Computed values

Formula; Symmetry; Case; Theory; Migration energy for three-dimensional diffusion [eV]
hexagonal TmIrSn; P-62m, no. 189; Va_Tm migration, path: the easiest that leads in all three directions; r2SCAN on a learned potential's paths; 3.02
orthorhombic NbNiB; Cmcm, no. 63; B_i diffusion, path: the easiest that leads in all three directions; r2SCAN on a learned potential's paths; 5.48